DFT results

At the r2SCAN level, Ga4Pt5Ba2 (Fmmm) shows a magnitude of C_Q(Ga) of 34.8 MHz and a position of the highest-frequency peak in the gallium NQR spectrum of 17.9 MHz.
According to r2SCAN+rVV10, IrNaKBr6 (P312) has a magnitude of C_Q(Na) of 1.07 MHz, a position of the highest-frequency peak in the sodium NQR spectrum of 0.535 MHz, a V_zz(Br) of 44.6 ×10²¹ V/m², a Br-site field-gradient asymmetry parameter of 0.13, a magnitude of C_Q(Br) of 333 MHz and a position of the highest-frequency peak in the bromine NQR spectrum of 167 MHz.
At the r2SCAN level, ordered Ga0.5Al0.5F3 (R-3) shows a magnitude of C_Q(Al) of 0.396 MHz, a position of the highest-frequency peak in the aluminum NQR spectrum of 0.119 MHz, a V_zz(F) of 13.3 ×10²¹ V/m² and a F-site field-gradient asymmetry parameter of 0.18.
At the r2SCAN+rVV10 level, MgKI2Cl (P21/m) shows a magnitude of C_Q(Mg) of 5.40 MHz, a position of the highest-frequency peak in the magnesium NQR spectrum of 1.60 MHz, a V_zz(Cl) of 6.30 ×10²¹ V/m², a Cl-site field-gradient asymmetry parameter of 0.16, a magnitude of C_Q(Cl) of 12.4 MHz and a position of the highest-frequency peak in the chlorine NQR spectrum of 6.25 MHz.